DFT results

According to r²SCAN+rVV10, WMo₃Te₂Se₆ [No. 156] (at a temperature of 600 K) has an intragranular κ_lat along the a axis (grain size 100 nm) of 12 W m⁻¹ K⁻¹, an intragranular κ_lat along the b axis (grain size 100 nm) of 12 W m⁻¹ K⁻¹ and a single-grain lattice thermal conductivity κl (c axis, 100 nm grain) of 0.28 W m⁻¹ K⁻¹.
At the DFT-r2SCAN level, NaLiSe [Pnma] (at 300 K) shows an intragranular κ_lat along the a axis (grain size 100 nm) of 2.5 W m⁻¹ K⁻¹, an intragranular κ_lat along the b axis (grain size 100 nm) of 3.0 W m⁻¹ K⁻¹ and a single-grain lattice thermal conductivity κl (c axis, 100 nm grain) of 2.4 W m⁻¹ K⁻¹.
At the r²SCAN+U level, monoclinic titanium(II) oxide [No. 12] (at a temperature of 600 K) shows an intragranular κ_lat along the a axis (grain size 100 nm) of 7.0 W m⁻¹ K⁻¹, an intragranular κ_lat along the b axis (grain size 100 nm) of 7.4 W m⁻¹ K⁻¹ and a single-grain lattice thermal conductivity κl (c axis, 100 nm grain) of 6.1 W m⁻¹ K⁻¹.
According to DFT-r2SCAN, Mg2MnCr3S8 [R-3m] (at 600 K) (remark: metallic, and in good metals electrons carry most of the heat; the lattice part leaves out scattering by electrons, so may be too high) has an intragranular κ_lat along the a axis (grain size 100 nm) of 3.1 W m⁻¹ K⁻¹, an intragranular κ_lat along the b axis (grain size 100 nm) of 3.1 W m⁻¹ K⁻¹ and a single-grain lattice thermal conductivity κl (c axis, 100 nm grain) of 2.3 W m⁻¹ K⁻¹.